First-principles data

Mn₉Co₇ (space group Pm3̄m) | r2SCAN | energy above the convex hull: 56 meV per atom | atomisation energy per atom: 4.03 eV per atom | density of states at the Fermi level: 0.62 per eV per atom | bare linear specific-heat coefficient γb: 23.4 mJ/(mol K²) | D_calc: 7.96 g/cm3
Ag₃MoBr₂Cl₆ (space group C2/m) | r2SCAN+U+rVV10 | energy above the convex hull: 19 meV per atom | density of states at the Fermi level: 0.19 per eV per atom | bare linear specific-heat coefficient γb: 5.4 mJ/(mol K²) | D_calc: 4.55 g/cm3